First-principles data

Formula	Symmetry	Method	Result
intermetallic CaHf2Rh3	P4/mmm	r2SCAN	plasma frequency 4.44 eV; rms Fermi velocity 5.27 ×10⁵ m/s; resistivity times mean free path 14.2 ×10⁻¹⁶ Ω m²; lowest plasma frequency 3.85 eV; highest plasma frequency 5.44 eV; resistivity times mean free path along best axis 10.1 ×10⁻¹⁶ Ω m²
intermetallic TaNi3Pt4	I4/mmm	r2SCAN	plasma frequency 2.84 eV; rms Fermi velocity 2.64 ×10⁵ m/s; resistivity times mean free path 17.9 ×10⁻¹⁶ Ω m²; lowest plasma frequency 2.28 eV; highest plasma frequency 3.09 eV; resistivity times mean free path along best axis 15.5 ×10⁻¹⁶ Ω m²
La6ZnSi2 (lanthanum zinc silicide)	Immm	r2SCAN	plasma frequency 1.52 eV; rms Fermi velocity 1.94 ×10⁵ m/s; resistivity times mean free path 45.1 ×10⁻¹⁶ Ω m²; lowest plasma frequency 1.13 eV; highest plasma frequency 1.95 eV; resistivity times mean free path along best axis 29.7 ×10⁻¹⁶ Ω m²
Ta2NbMoS8	Pmm2	r²SCAN+rVV10	plasma frequency 1.27 eV; rms Fermi velocity 2.40 ×10⁵ m/s; resistivity times mean free path 78.2 ×10⁻¹⁶ Ω m²; lowest plasma frequency 0.14 eV; highest plasma frequency 1.66 eV; resistivity times mean free path along best axis 44.9 ×10⁻¹⁶ Ω m²
Ba2AcRhO6 (barium actinium rhodium oxide)	C2/m	r2SCAN	plasma frequency 0.81 eV; rms Fermi velocity 1.18 ×10⁵ m/s; resistivity times mean free path 97.5 ×10⁻¹⁶ Ω m²; lowest plasma frequency 0.59 eV; highest plasma frequency 1.02 eV; resistivity times mean free path along best axis 69.4 ×10⁻¹⁶ Ω m²
Li3Pt2Ge2	R-3m	r2SCAN	plasma frequency 6.27 eV; rms Fermi velocity 8.72 ×10⁵ m/s; resistivity times mean free path 11.6 ×10⁻¹⁶ Ω m²; lowest plasma frequency 3.45 eV; highest plasma frequency 7.28 eV; resistivity times mean free path along best axis 9.06 ×10⁻¹⁶ Ω m²
Sc2RuZn3	P63/mmc	r2SCAN	plasma frequency 3.89 eV; rms Fermi velocity 3.67 ×10⁵ m/s; resistivity times mean free path 12.6 ×10⁻¹⁶ Ω m²; lowest plasma frequency 3.72 eV; highest plasma frequency 4.22 eV; resistivity times mean free path along best axis 10.3 ×10⁻¹⁶ Ω m²
NbPtSi (niobium platinum silicide)	P-62m	r2SCAN	plasma frequency 2.60 eV; rms Fermi velocity 2.63 ×10⁵ m/s; resistivity times mean free path 21.4 ×10⁻¹⁶ Ω m²; lowest plasma frequency 2.50 eV; highest plasma frequency 2.79 eV; resistivity times mean free path along best axis 19.4 ×10⁻¹⁶ Ω m²
intermetallic CaMgCu2	Pnma	r2SCAN	plasma frequency 4.16 eV; rms Fermi velocity 5.77 ×10⁵ m/s; resistivity times mean free path 17.4 ×10⁻¹⁶ Ω m²; lowest plasma frequency 2.73 eV; highest plasma frequency 5.22 eV; resistivity times mean free path along best axis 11.9 ×10⁻¹⁶ Ω m²
Sc3Zr5N8 (scandium zirconium nitride)	R-3m	r2SCAN	plasma frequency 6.37 eV; rms Fermi velocity 8.28 ×10⁵ m/s; resistivity times mean free path 10.5 ×10⁻¹⁶ Ω m²; lowest plasma frequency 6.10 eV; highest plasma frequency 6.49 eV; resistivity times mean free path along best axis 10.1 ×10⁻¹⁶ Ω m²
intermetallic SrPdZn	P-6m2	r2SCAN	plasma frequency 5.26 eV; rms Fermi velocity 8.19 ×10⁵ m/s; resistivity times mean free path 15.0 ×10⁻¹⁶ Ω m²; lowest plasma frequency 4.10 eV; highest plasma frequency 5.75 eV; resistivity times mean free path along best axis 13.0 ×10⁻¹⁶ Ω m²
intermetallic Nb2PdPt3	Pmm2	r2SCAN	plasma frequency 6.08 eV; rms Fermi velocity 6.25 ×10⁵ m/s; resistivity times mean free path 8.72 ×10⁻¹⁶ Ω m²; lowest plasma frequency 3.52 eV; highest plasma frequency 8.01 eV; resistivity times mean free path along best axis 5.17 ×10⁻¹⁶ Ω m²
intermetallic Sr2Mg2Cu	C2/c	r2SCAN	plasma frequency 3.31 eV; rms Fermi velocity 4.32 ×10⁵ m/s; resistivity times mean free path 20.7 ×10⁻¹⁶ Ω m²; lowest plasma frequency 2.72 eV; highest plasma frequency 3.93 eV; resistivity times mean free path along best axis 15.9 ×10⁻¹⁶ Ω m²
NiIr	P-6m2	r2SCAN	plasma frequency 6.51 eV; rms Fermi velocity 4.24 ×10⁵ m/s; resistivity times mean free path 6.37 ×10⁻¹⁶ Ω m²; lowest plasma frequency 4.42 eV; highest plasma frequency 7.34 eV; resistivity times mean free path along best axis 5.60 ×10⁻¹⁶ Ω m²
CaPdAl9	P63/mmc	r2SCAN	plasma frequency 4.52 eV; rms Fermi velocity 7.06 ×10⁵ m/s; resistivity times mean free path 17.8 ×10⁻¹⁶ Ω m²; lowest plasma frequency 4.34 eV; highest plasma frequency 4.61 eV; resistivity times mean free path along best axis 17.2 ×10⁻¹⁶ Ω m²
V3Mo2B6 (vanadium molybdenum boride)	Cmmm	r2SCAN	plasma frequency 4.57 eV; rms Fermi velocity 3.81 ×10⁵ m/s; resistivity times mean free path 10.1 ×10⁻¹⁶ Ω m²; lowest plasma frequency 3.94 eV; highest plasma frequency 4.89 eV; resistivity times mean free path along best axis 8.68 ×10⁻¹⁶ Ω m²
VWCrMn	F-43m	r2SCAN	plasma frequency 4.85 eV; rms Fermi velocity 5.80 ×10⁵ m/s; resistivity times mean free path 13.2 ×10⁻¹⁶ Ω m²; spin polarisation of current -18 %
La2Zn3AlGe4 (lanthanum zinc aluminum germanide)	P-4m2	r2SCAN	plasma frequency 4.87 eV; rms Fermi velocity 7.80 ×10⁵ m/s; resistivity times mean free path 18.0 ×10⁻¹⁶ Ω m²; lowest plasma frequency 1.67 eV; highest plasma frequency 5.84 eV; resistivity times mean free path along best axis 12.8 ×10⁻¹⁶ Ω m²
Ca2Pd4GeSb3	P-4m2	r2SCAN	plasma frequency 4.72 eV; rms Fermi velocity 6.31 ×10⁵ m/s; resistivity times mean free path 14.7 ×10⁻¹⁶ Ω m²; lowest plasma frequency 4.32 eV; highest plasma frequency 4.91 eV; resistivity times mean free path along best axis 13.3 ×10⁻¹⁶ Ω m²
intermetallic La2Ni3Rh	R-3m	r2SCAN	plasma frequency 3.34 eV; rms Fermi velocity 3.26 ×10⁵ m/s; resistivity times mean free path 15.1 ×10⁻¹⁶ Ω m²; lowest plasma frequency 3.16 eV; highest plasma frequency 3.43 eV; resistivity times mean free path along best axis 14.3 ×10⁻¹⁶ Ω m²
La3Sc2S7	C2/m	r2SCAN	plasma frequency 1.86 eV; rms Fermi velocity 4.79 ×10⁵ m/s; resistivity times mean free path 68.8 ×10⁻¹⁶ Ω m²; lowest plasma frequency 0.71 eV; highest plasma frequency 2.82 eV; resistivity times mean free path along best axis 31.2 ×10⁻¹⁶ Ω m²
intermetallic VMo15	Cmmm	r2SCAN	plasma frequency 7.85 eV; rms Fermi velocity 8.41 ×10⁵ m/s; resistivity times mean free path 7.12 ×10⁻¹⁶ Ω m²; lowest plasma frequency 7.63 eV; highest plasma frequency 8.01 eV; resistivity times mean free path along best axis 6.87 ×10⁻¹⁶ Ω m²
Ta3IrAl2C	Fd-3m	r2SCAN	plasma frequency 2.61 eV; rms Fermi velocity 3.40 ×10⁵ m/s; resistivity times mean free path 27.0 ×10⁻¹⁶ Ω m²
intermetallic MgIn4Sn5	P4/mmm	r2SCAN	plasma frequency 8.75 eV; rms Fermi velocity 12.6 ×10⁵ m/s; resistivity times mean free path 8.45 ×10⁻¹⁶ Ω m²; lowest plasma frequency 8.45 eV; highest plasma frequency 9.32 eV; resistivity times mean free path along best axis 7.70 ×10⁻¹⁶ Ω m²
TaNbPd4	Pmmm	r2SCAN	plasma frequency 5.57 eV; rms Fermi velocity 5.63 ×10⁵ m/s; resistivity times mean free path 9.40 ×10⁻¹⁶ Ω m²; lowest plasma frequency 3.94 eV; highest plasma frequency 6.59 eV; resistivity times mean free path along best axis 6.70 ×10⁻¹⁶ Ω m²
Ca2IrAu	P4/mmm	r2SCAN	plasma frequency 4.54 eV; rms Fermi velocity 8.23 ×10⁵ m/s; resistivity times mean free path 20.6 ×10⁻¹⁶ Ω m²; lowest plasma frequency 4.50 eV; highest plasma frequency 4.56 eV; resistivity times mean free path along best axis 20.0 ×10⁻¹⁶ Ω m²
Sc3BrCl7	Cm	r²SCAN+rVV10	plasma frequency 1.48 eV; rms Fermi velocity 2.26 ×10⁵ m/s; resistivity times mean free path 52.6 ×10⁻¹⁶ Ω m²; lowest plasma frequency 0.11 eV; highest plasma frequency 1.85 eV; resistivity times mean free path along best axis 34.9 ×10⁻¹⁶ Ω m²
Hf2Zr2C3 (hafnium zirconium carbide)	C2/m	r2SCAN	plasma frequency 3.80 eV; rms Fermi velocity 5.21 ×10⁵ m/s; resistivity times mean free path 18.3 ×10⁻¹⁶ Ω m²; lowest plasma frequency 2.52 eV; highest plasma frequency 4.79 eV; resistivity times mean free path along best axis 12.1 ×10⁻¹⁶ Ω m²
MgNbB4	Immm	r2SCAN	plasma frequency 5.30 eV; rms Fermi velocity 7.34 ×10⁵ m/s; resistivity times mean free path 13.3 ×10⁻¹⁶ Ω m²; lowest plasma frequency 3.98 eV; highest plasma frequency 6.13 eV; resistivity times mean free path along best axis 10.1 ×10⁻¹⁶ Ω m²
intermetallic AgGa3Al12	P4/mmm	r2SCAN	plasma frequency 8.82 eV; rms Fermi velocity 11.3 ×10⁵ m/s; resistivity times mean free path 7.73 ×10⁻¹⁶ Ω m²; lowest plasma frequency 7.11 eV; highest plasma frequency 9.56 eV; resistivity times mean free path along best axis 6.77 ×10⁻¹⁶ Ω m²
Mg2AlSi (magnesium aluminum silicide)	P2_1/m	r2SCAN	plasma frequency 4.58 eV; rms Fermi velocity 8.03 ×10⁵ m/s; resistivity times mean free path 20.7 ×10⁻¹⁶ Ω m²; lowest plasma frequency 3.31 eV; highest plasma frequency 5.30 eV; resistivity times mean free path along best axis 15.8 ×10⁻¹⁶ Ω m²
intermetallic CaPd2Al3	Cmcm	r2SCAN	plasma frequency 4.41 eV; rms Fermi velocity 5.85 ×10⁵ m/s; resistivity times mean free path 16.0 ×10⁻¹⁶ Ω m²; lowest plasma frequency 3.78 eV; highest plasma frequency 4.73 eV; resistivity times mean free path along best axis 14.0 ×10⁻¹⁶ Ω m²